## Y2Ga3Ge (Pmm2)
DFT-r2SCAN results
bare intraband plasma frequency ħω_p: 4.12 eV
lowest principal unscreened plasma frequency: 3.66 eV
lowest plasmon energy: 14.55 eV
solar absorptance at zero transmittance: 46 %
luminous transmittance of a 10 nm thick film: 18 %
width of the energy range where the principal components of Re ε differ in sign: 0.00 eV

## orthorhombic TiPt2Zn (Pmmn)
DFT-r2SCAN results
bare intraband plasma frequency ħω_p: 4.21 eV
lowest principal unscreened plasma frequency: 3.16 eV
lowest plasmon energy: 12.46 eV
solar absorptance at zero transmittance: 43 %
luminous transmittance of a 10 nm thick film: 20 %
width of the energy range where the principal components of Re ε differ in sign: 0.00 eV

## B27 YCu
DFT-r2SCAN results
bare intraband plasma frequency ħω_p: 3.09 eV
lowest principal unscreened plasma frequency: 2.97 eV
lowest plasmon energy: 12.69 eV
negative of the ratio of the real to the imaginary part of the permittivity at 633 nm: 0.59
solar absorptance at zero transmittance: 39 %
luminous transmittance of a 10 nm thick film: 37 %

## tetragonal CaZn4Al2 (I4/mmm)
DFT-r2SCAN results
bare intraband plasma frequency ħω_p: 6.69 eV
lowest principal unscreened plasma frequency: 6.60 eV
lowest plasmon energy: 13.43 eV
negative of the ratio of the real to the imaginary part of the permittivity at 633 nm: 0.71
solar absorptance at zero transmittance: 23 %
luminous transmittance of a 10 nm thick film: 14 %

## cubic Ti4Rh7Si6 (Im-3m)
DFT-r2SCAN results
bare intraband plasma frequency ħω_p: 1.86 eV
lowest plasmon energy: 20.45 eV
solar absorptance at zero transmittance: 46 %
luminous transmittance of a 10 nm thick film: 17 %
mean interband ε″ (800–2500 nm): 23

## tetragonal Ir4Ga3Al (P4/mmm)
DFT-r2SCAN results
bare intraband plasma frequency ħω_p: 4.30 eV
lowest principal unscreened plasma frequency: 4.11 eV
lowest plasmon energy: 20.00 eV
solar absorptance at zero transmittance: 47 %
luminous transmittance of a 10 nm thick film: 30 %
width of the energy range where the principal components of Re ε differ in sign: 0.00 eV

## tetragonal ThGa2 (I4_1/amd)
DFT-r2SCAN results
bare intraband plasma frequency ħω_p: 2.03 eV
lowest principal unscreened plasma frequency: 1.92 eV
lowest plasmon energy: 14.27 eV
solar absorptance at zero transmittance: 44 %
luminous transmittance of a 10 nm thick film: 19 %
width of the energy range where the principal components of Re ε differ in sign: 0.00 eV

## tetragonal Sr2Zn3Ga4Sn (P-4m2)
DFT-r2SCAN results
bare intraband plasma frequency ħω_p: 4.93 eV
lowest principal unscreened plasma frequency: 2.47 eV
lowest plasmon energy: 12.63 eV
solar absorptance at zero transmittance: 39 %
luminous transmittance of a 10 nm thick film: 17 %
width of the energy range where the principal components of Re ε differ in sign: 0.00 eV

## cubic Sr3Ca (Pm-3m)
DFT-r2SCAN results
bare intraband plasma frequency ħω_p: 3.23 eV
lowest plasmon energy: 4.24 eV
width of the transparency window above the plasmon: 0.14 eV
negative of the ratio of the real to the imaginary part of the permittivity at 633 nm: 1.8
solar absorptance at zero transmittance: 29 %
luminous transmittance of a 10 nm thick film: 64 %

## Zr3Rh2AuAl3 (P-62m)
DFT-r2SCAN results
bare intraband plasma frequency ħω_p: 3.18 eV
lowest principal unscreened plasma frequency: 1.12 eV
lowest plasmon energy: 14.31 eV
solar absorptance at zero transmittance: 42 %
luminous transmittance of a 10 nm thick film: 17 %
width of the energy range where the principal components of Re ε differ in sign: 0.44 eV

## tetragonal Sc5RuPt4 (P4/mmm)
DFT-r2SCAN results
bare intraband plasma frequency ħω_p: 6.05 eV
lowest principal unscreened plasma frequency: 5.96 eV
lowest plasmon energy: 11.98 eV
negative of the ratio of the real to the imaginary part of the permittivity at 633 nm: 0.88
solar absorptance at zero transmittance: 36 %
luminous transmittance of a 10 nm thick film: 49 %

## rhombohedral Sc4Rh2PdZn (R-3m)
DFT-r2SCAN results
bare intraband plasma frequency ħω_p: 4.97 eV
lowest principal unscreened plasma frequency: 4.81 eV
lowest plasmon energy: 12.58 eV
negative of the ratio of the real to the imaginary part of the permittivity at 633 nm: 0.22
solar absorptance at zero transmittance: 40 %
luminous transmittance of a 10 nm thick film: 46 %